DFT results

When Cu(i) in Mg9NiCu8Sn9 in P31m is calculated with r2SCAN, the binding energy of one added Cu atom is -0.14 eV, the volume that one added Cu atom takes up is 3.4 Å³ and the change of the cell's net moment with one Cu atom added is 0.00 μB.